[r2SCAN+rVV10] AlMgLi₃Te₂Se₂ [Pnma, orthorhombic]: net magnetic moment μ = 0.0 μ_B/atom
[r²SCAN] Si₃P₂H₆ [I2₁3, cubic]: net magnetic moment μ = 0.0 μ_B/atom
[r²SCAN] Ca8Si19O40F12 [P1]: net magnetic moment μ = 0.0 μ_B/atom
[r²SCAN] RbPtP [P213]: net magnetic moment μ = 0.0 μ_B/atom
[r²SCAN] SrSiB2N4 [P31c]: net magnetic moment μ = 0.0 μ_B/atom
[r²SCAN] Ba3BeMn2O6 [C2]: net magnetic moment μ = 0.0 μ_B/atom
[DFT-LDA] TiBr2 [Fm-3m]: net magnetic moment μ = 0.7 μ_B/atom
[r²SCAN] ScAs [P63/mmc]: net magnetic moment μ = 0.0 μ_B/atom